Computed values

r²SCAN + SOC predicts that holes in the valence band of potassium hydride (space group Fm-3m) has a S (300 K, doping 1e+18 cm⁻³) of 764 μV/K, a S (300 K, doping 1e+19 cm⁻³) of 566 μV/K, a S (300 K, doping 1e+20 cm⁻³) of 370 μV/K and a S (300 K, doping 1e+21 cm⁻³) of 188 μV/K.